First-principles data

r2SCAN meta-GGA predicts that MnGa (I4/mmm) (remark: metallic, and in good metals electrons carry most of the heat) has a bulk/shear modulus ratio of 1.74, a longitudinal wave speed cL of 4.55 km/s, a vt of 2.60 km/s, an average speed of sound of 2.89 km/s, a Debye temperature TD of 343 K and a minimum lattice thermal conductivity κ_min of 0.86 W/m·K. r2SCAN meta-GGA gives MnAuZn (P6̄2m) (remark: metallic, and in good metals electrons carry most of the heat) a bulk/shear modulus ratio of 2.88, a longitudinal wave speed cL of 3.82 km/s, a vt of 1.86 km/s, an average speed of sound of 2.09 km/s, a Debye temperature TD of 248 K and a minimum lattice thermal conductivity κ_min of 0.66 W/m·K. r2SCAN meta-GGA predicts that Ca5Al5Sn (P-6m2) (remark: metallic, and in good metals electrons carry most of the heat) has a bulk/shear modulus ratio of 1.65, a longitudinal wave speed cL of 5.51 km/s, a vt of 3.19 km/s, an average speed of sound of 3.54 km/s, a Debye temperature TD of 359 K and a minimum lattice thermal conductivity κ_min of 0.77 W/m·K. r2SCAN meta-GGA gives ScCo₄Ru (F4̄3m) (remark: metallic, and in good metals electrons carry most of the heat) a bulk/shear modulus ratio of 2.69, a longitudinal wave speed cL of 5.82 km/s, a vt of 2.90 km/s, an average speed of sound of 3.25 km/s, a Debye temperature TD of 414 K and a minimum lattice thermal conductivity κ_min of 1.2 W/m·K. r2SCAN meta-GGA predicts that V₂MnAl (Immm) (remark: metallic, and in good metals electrons carry most of the heat) has a bulk/shear modulus ratio of 1.20, a longitudinal wave speed cL of 6.10 km/s, a vt of 3.83 km/s, an average speed of sound of 4.21 km/s, a Debye temperature TD of 525 K and a minimum lattice thermal conductivity κ_min of 1.3 W/m·K. r2SCAN meta-GGA gives AgMg₂Nb₂O₈ (P1̄) a bulk/shear modulus ratio of 2.41, a longitudinal wave speed cL of 6.14 km/s, a vt of 3.18 km/s, an average speed of sound of 3.55 km/s, a Debye temperature TD of 463 K and a minimum lattice thermal conductivity κ_min of 1.3 W/m·K. r2SCAN meta-GGA gives La₂Ir₄InSi₃ (P4̄m2) (remark: metallic, and in good metals electrons carry most of the heat) a bulk/shear modulus ratio of 3.07, a longitudinal wave speed cL of 4.61 km/s, a vt of 2.20 km/s, an average speed of sound of 2.47 km/s, a Debye temperature TD of 278 K and a minimum lattice thermal conductivity κ_min of 0.72 W/m·K. r2SCAN meta-GGA predicts that Sc₄OsCl₄ (C2/c) has a bulk/shear modulus ratio of 1.79, a longitudinal wave speed cL of 4.68 km/s, a vt of 2.65 km/s, an average speed of sound of 2.95 km/s, a Debye temperature TD of 314 K and a minimum lattice thermal conductivity κ_min of 0.71 W/m·K.